r2SCAN+rVV10 run on Sr₂U₃S₈ in C2/m, monoclinic finished: energy above the convex hull = 98 meV atom⁻¹, energy of cohesion = 5.53 eV per atom, total density of states (TDOS) at E_F = 0.30 per eV per atom, γ_bare = 9.2 mJ/(mol K²), calculated density = 5.07 g/cm^3, SOC-corrected formation energy = -1.960 eV per atom
PBEsol+DMFT run on ScPtNiZn in F222, orthorhombic finished: Sommerfeld constant = 3.852 mJ/(mol K²)